Calculated properties

| formula | symmetry | functional | remark | result |
|---|---|---|---|---|
| N1 Sc2 Te1 | P4/mmm | HSE06 | - | conventional cell volume (Z = 1) 75.26 Å³; volume per atom 18.82 Å³ |
| Bi1 Mg2 Pd1 | P4/mmm | PET-OMat-S (machine-learned potential) | doubtful: it relaxed to a cell whose proportions differ from the given one's by over 8% | conventional cell volume (4 atoms) 88.02 Å³ |
| As1 K3 S11 Ta2 | Cc | PBE | - | conventional cell volume (68 atoms) 1821 Å³; volume per atom 26.78 Å³ |
| TaGe2Sb | R3m | PBEsol | - | conventional cell volume (hexagonal axes, Z = 3) 242.0 Å³ |
| Cl6 Nb1 O4 Pr3 | P6_3/m | r2SCAN+rVV10 | - | conventional cell volume (Z = 2) 557.5 Å³ |
| Ge1 Sn1 | I-4m2 | GFN1-xTB (tight binding) | - | conventional cell volume 80.00 Å³; number of formula units Z 2; volume per atom 20.00 Å³ |
| TaMnFeSi | F-43m | r2SCAN | - | conventional cell volume 194.6 Å³; number of formula units Z 4 |
| HfNbIr4Zn2 | P4/mmm | r2SCAN | - | conventional cell volume 121.4 Å³; number of formula units Z 1 |
| 4H diamond (carbon) | P6_3/mmc | LDA | - | conventional cell volume 44.19 Å³; number of atoms in the cell 8; volume per atom 5.524 Å³ |
| C1 P1 Ru2 Y1 | Cmcm | r2SCAN+SOC | - | conventional cell volume (20 atoms) 291.2 Å³ |
| LaCuAl4Ge2 | R-3m | BEEF-vdW | - | conventional cell volume (hexagonal axes, 24 atoms) 486.1 Å³; volume per atom 20.26 Å³ |
| B2 Mn5 Si1 | I4/mcm | r2SCAN | - | conventional cell volume (Z = 4) 324.2 Å³ |
| Bi3 O14 Ta3 Zn2 | R-3m | r2SCAN | - | conventional cell volume (hexagonal axes, 66 atoms) 847.4 Å³; volume per atom 12.84 Å³ |
| cuprous sulfate | Fddd | r2SCAN+rVV10 | - | conventional cell volume (Z = 8) 679.3 Å³ |
| Cs1 Ge2 K1 Pd1 | P-6m2 | B3LYP | - | conventional cell volume 228.7 Å³; number of formula units Z 1; volume per atom 45.75 Å³ |
| Be2 Pt2 Tl1 | I4/mmm | r2SCAN | - | conventional cell volume 162.1 Å³; number of formula units Z 2 |